Calculated properties

Ca6Rh2Sn (No. 71) | r2SCAN | E_above_hull 31 meV/atom | atomization energy per atom 3.42 eV/atom | DOS(EF) 0.41 per eV per atom | γ_bare 8.64 mJ/(mol K²) | crystallographic density Dx 3.74 g/cm³ | ΔEf with SOC -0.455 eV/atom
Cs3Rh2O6 (No. 148) | r2SCAN | E_above_hull 0.0 meV/atom | atomization energy per atom 3.96 eV/atom | DOS(EF) 0.11 per eV per atom | γ_bare 2.9 mJ/(mol K²) | crystallographic density Dx 5.41 g/cm³
CaLa2Rh2 (No. 127) | r2SCAN | E_above_hull 70 meV/atom | atomization energy per atom 4.75 eV/atom | DOS(EF) 0.47 per eV per atom | γ_bare 5.60 mJ/(mol K²) | crystallographic density Dx 6.87 g/cm³
Mg3Pd2Sn3 (No. 63) | r2SCAN | E_above_hull 86 meV/atom | atomization energy per atom 3.26 eV/atom | DOS(EF) 0.43 per eV per atom | γ_bare 8.16 mJ/(mol K²) | crystallographic density Dx 6.28 g/cm³ | ΔEf with SOC -0.373 eV/atom
RhPtAuIn (No. 216) | r2SCAN | E_above_hull 74 meV/atom | atomization energy per atom 4.49 eV/atom | DOS(EF) 0.19 per eV per atom | γ_bare 1.84 mJ/(mol K²) | crystallographic density Dx 15.36 g/cm³ | ΔEf with SOC -0.250 eV/atom
BaSrZn2 (No. 123) | r2SCAN | E_above_hull 50 meV/atom | atomization energy per atom 1.85 eV/atom | DOS(EF) 0.66 per eV per atom | γ_bare 6.16 mJ/(mol K²) | crystallographic density Dx 4.69 g/cm³
La2Pd4Sn3Ge (No. 115) | r2SCAN | E_above_hull 24 meV/atom | atomization energy per atom 4.64 eV/atom | DOS(EF) 0.54 per eV per atom | γ_bare 12.8 mJ/(mol K²) | crystallographic density Dx 8.53 g/cm³ | ΔEf with SOC -0.841 eV/atom
Ta2Te2Se (No. 12) | r2SCAN+rVV10 | E_above_hull 12 meV/atom | atomization energy per atom 5.45 eV/atom | DOS(EF) 0.33 per eV per atom | γ_bare 3.95 mJ/(mol K²) | crystallographic density Dx 9.29 g/cm³ | ΔEf with SOC -0.568 eV/atom
Ba2Au6AlBi (No. 166) | r2SCAN | E_above_hull 71 meV/atom | atomization energy per atom 3.65 eV/atom | DOS(EF) 0.34 per eV per atom | γ_bare 8.0 mJ/(mol K²) | crystallographic density Dx 10.87 g/cm³ | ΔEf with SOC -0.587 eV/atom
Ti5CoSb3 (No. 193) | r2SCAN | E_above_hull 57 meV/atom | atomization energy per atom 4.51 eV/atom | DOS(EF) 0.54 per eV per atom | γ_bare 11.52 mJ/(mol K²) | crystallographic density Dx 7.04 g/cm³ | ΔEf with SOC -0.528 eV/atom
CoPt3Ge4 (No. 6) | r2SCAN | E_above_hull 0.0 meV/atom | atomization energy per atom 5.05 eV/atom | DOS(EF) 0.23 per eV per atom | γ_bare 4.40 mJ/(mol K²) | crystallographic density Dx 12.45 g/cm³ | ΔEf with SOC -0.370 eV/atom
Y2ScCu (P4mm) | r2SCAN | E_above_hull 83 meV/atom | atomization energy per atom 4.10 eV/atom | DOS(EF) 0.93 per eV per atom | γ_bare 8.72 mJ/(mol K²) | crystallographic density Dx 4.73 g/cm³